DFT results

monoclinic CrMn$_{3}$ZnS$_{5}$ in C2; r²SCAN; cell volume V: 830.0 Å³; number of atoms in the cell: 40
triclinic AlSi$_{2}$B$_{4}$O$_{6}$N$_{4}$H in P1; r²SCAN; cell volume V (Z = 2): 363.2 Å³
rhombohedral Ga$_{2}$S$_{3}$ (digallium trisulfide) in R-3c; PBE; cell volume V (hexagonal axes, 30 atoms): 565.2 Å³; volume per atom: 18.84 Å³
tetragonal IrRh$_{2}$Ta in P4/mmm; r²SCAN; cell volume V: 58.20 Å³; number of atoms in the cell: 4
fluorite-type PtSn2 in Fm-3m; r²SCAN; cell volume V: 272.7 Å³; number of atoms in the cell: 12; volume per atom: 22.72 Å³
monoclinic CsAsF$_{4}$ (cesium tetrafluoroarsenite) in C2; r²SCAN+rVV10; cell volume V (Z = 2): 244.7 Å³
rhombohedral Al$_{2}$Pt$_{4}$CoMn in R-3m; PBEsol; cell volume V (hexagonal axes): 334.8 Å³; number of atoms in the cell: 24; volume per atom: 13.95 Å³
triclinic MgFe$_{4}$P$_{4}$O$_{16}$ in P-1; r²SCAN+U; cell volume V: 338.2 Å³; number of formula units Z: 1; volume per atom: 13.53 Å³
trigonal Zr$_{2}$NS$_{2}$Cl in P-3m1; r²SCAN+rVV10; cell volume V (12 atoms): 242.2 Å³
tetragonal ordered Ba$_{0.5}$Sr$_{0.5}$ZrO$_{3}$ in P4/mmm; PBEsol; cell volume V (10 atoms): 143.1 Å³
orthorhombic VNb$_{4}$TiN$_{6}$ in Pmm2; PBEsol; cell volume V (Z = 1): 120.1 Å³; volume per atom: 10.01 Å³
alpha-anhydrous magnesium chloride in R-3m; PET-MAD-S 1.6+D3(BJ) (machine-learned potential); cell volume V (hexagonal axes, 9 atoms): 199.2 Å³
tetragonal Cd$_{2}$GeTe$_{4}$ in I-4; PBEsol; cell volume V (Z = 2): 447.3 Å³; volume per atom: 31.95 Å³
SrTa2O6 in Pnma; r²SCAN; cell volume V (36 atoms): 474.5 Å³
monoclinic Sn$_{3}$Ga$_{4}$GeSe$_{4}$ in Cm; rVV10; cell volume V: 689.6 Å³; number of formula units Z: 2
Na2MnNiO4 in I-4m2; PBEsol; cell volume V: 156.6 Å³; number of atoms in the cell: 16